Calculated properties

Pd8Fe3 in C2/m was studied in PBEsol+SOC, where its total spin moment per formula unit equals 11.86 μB. GaZr4Ge7 in I-4m2 was studied in r2SCAN, where its total magnetic moment per formula unit equals 0.00 μB. Within r2SCAN+U, CuRaO2 in Cmcm is found to have a total magnetic moment of 0.00 μB/formula unit. Within r2SCAN, Y2PPo in R-3m is found to have a magnetic moment per formula unit of 0.00 μB. Within MS2, AlNi2O4 in Fd-3m is found to have a magnetic moment of 3.00 μB/formula unit. Within PBE, Ta3Zr5C7 in Cm is found to have a net magnetic moment per formula unit of 0.00 μB. Within r2SCAN, TaMgO in P4/nmm is found to have a total spin moment of 0.00 μB/formula unit. Within r2SCAN, Ru2TaY in Fm-3m is found to have a total magnetic moment per formula unit of 0.00 μB. Within r2SCAN, Al2Lu4O9 in P21/c is found to have a magnetic moment of 0.00 μB per formula unit. Heusler Co2TiGe was studied in PBEsol, where its total magnetic moment per formula unit equals 1.98 μB. Zn3P2 in I-42d was studied in r2SCAN, where its net magnetic moment per formula unit equals 0.00 μB. Within r2SCAN+U, MoZnCuO5 in C2/m is found to have a total magnetic moment of 0.00 μB/formula unit. Within PBEsol+SOC, Ni8Pt in I4/mmm is found to have a net moment of 5.35 μB/formula unit. Within PBEsol+U, AgCuF6 in R-3 (remark: doubtful: the run may have ended in a false, metastable or unconverged electronic or spin state) is found to have a total magnetic moment of 0.04 μB per formula unit. Within r2SCAN+rVV10, Na4NpO5 in I4/m is found to have a total magnetic moment of 0.00 μB/formula unit. PuAgKTeSe2 in P21/m was studied in r2SCAN+rVV10, where its net magnetic moment equals 4.25 μB/formula unit. VMg2O3 in P-3m1 was studied in r2SCAN+U, where its magnetic moment equals 0.00 μB/formula unit. Within r2SCAN+rVV10, CaSi2Se2 in P-3m1 is found to have a net magnetic moment of 0.00 μB per formula unit. Within r2SCAN+rVV10, Al31OsSb8As24 in Cm is found to have a magnetic moment per formula unit of 0.00 μB. Within r2SCAN, MnTl6Ge2F18 in P-3m1 (remark: another spin order may be lower) is found to have a magnetic moment of 3.00 μB per formula unit. Within r2SCAN+rVV10, Cd3Mg5Cu2I18 in P321 is found to have a total magnetic moment of 0.00 μB/formula unit. sphalerite-type CuF was studied in optB88-vdW, where its total spin moment per formula unit equals 0.00 μB. CoHfSi in F-43m was studied in revPBE (remark: another spin order may be lower), where its total spin moment equals 0.75 μB per formula unit. MnCoIr2 in Pmma was studied in r2SCAN, where its total magnetic moment per formula unit equals 0.00 μB.